Calculated properties

ScInGa2N4 [P2/m], +3% uniaxial strain along [001], other dimensions held by DFT (r2SCAN) -> average nearest-neighbor distance ⟨dNN⟩ 2.187 angstrom, shortest N–X distance (X in the first shell) 2.139 angstrom, longest N–neighbour distance in the first coordination sphere 2.325 angstrom
GaIn4P2As3 [Imm2], under biaxial strain of +3% in the (001) plane, other dimensions fixed by DFT (r2SCAN) -> average nearest-neighbor distance ⟨dNN⟩ 2.602 angstrom, shortest Ga–X distance (X in the first shell) 2.501 angstrom, longest Ga–neighbour distance in the first coordination sphere 2.548 angstrom